Simulation summary

## MoAl8 (space group I4/mmm)
DFT-PBEsol results
volume of the unit cell (Z = 2): 283.6 Å³
volume per atom: 15.75 Å³

## CuCd2GaTe4 (space group I-4)
r²SCANh results
cell volume (16 atoms): 494.6 Å³

## CrRu5Si4 (space group P4/mmm)
PET-OMat-S (machine-learned potential) results
remark: not the ground state
volume of the conventional unit cell (10 atoms): 127.2 Å³

## ordered Al0.5Ga0.5AsO4 (space group I-4m2)
DFT-PBEsol results
unit cell volume: 243.6 Å³
number of atoms in the cell: 24

## Ca2ScTaO6 (space group P4/mmm)
DFT (r2SCAN) results
unit cell volume (Z = 1): 129.3 Å³

## ordered In0.6Al0.4P0.4Sb0.6 (space group Imm2)
DFT-PBE results
conventional cell volume: 593.6 Å³
number of atoms in the cell: 20
volume per atom: 29.68 Å³

## IrRu3Rh6Ni2Al12 (space group Fmm2)
DFT-PBE results
unit cell volume (Z = 4): 1279 Å³

## Hf2Zr2CN3 (space group Pmmm)
DFT (LDA) results
conventional cell volume: 92.90 Å³
number of atoms in the cell: 8
volume per atom: 11.61 Å³

## Tl2MnBrCl5 (space group I4mm)
DFT (r2SCAN) results
unit-cell volume (18 atoms): 474.2 Å³

## RbCdInI4Br2 (space group C2)
DFT-PBEsol results
unit-cell volume (18 atoms): 740.5 Å³

## NaAgSn2Te3 (space group R3m)
r²SCAN+rVV10 results
unit cell volume (hexagonal axes): 625.4 Å³
number of atoms in the cell: 21

## Ag3TeS4 (space group Pmn21)
r²SCAN+rVV10 results
unit cell volume (16 atoms): 374.6 Å³

## W4N3 (space group I4/mmm)
AM05 results
conventional cell volume: 152.3 Å³
number of formula units Z: 2

## Cu2CrAlO4 (space group C2/m)
DFT (r2SCAN) results
cell volume: 165.3 Å³
number of atoms in the cell: 16
volume per atom: 10.33 Å³

## CsKH2I4 (space group I422)
DFT (LDA) results
unit cell volume: 555.3 Å³
number of formula units Z: 2

## Sc2Pt4GaGe (space group Amm2)
DFT (r2SCAN) results
unit cell volume: 265.1 Å³
number of atoms in the cell: 16